DFT results

PET-MAD-S 1.6 (machine-learned potential) predicts that FeSi-type RuSi [P213] (+1% uniaxial strain along [110], other dimensions held) has a lowest optical phonon frequency at Γ (imaginary shown as negative) of 137.4 cm⁻¹.